{"formula": "Hf5Bi4", "sg": "I4/m", "xc": "r2SCAN meta-GGA", "density [g/cm³]": 12.12, "energy above competing phases [meV/atom]": 18, "cohesive energy [eV/atom]": 4.77, "states at Fermi level [per eV per atom]": 0.78}
{"formula": "RhPd", "sg": "P3m1", "xc": "r2SCAN+SOC", "calculated band gap [eV]": 0.0}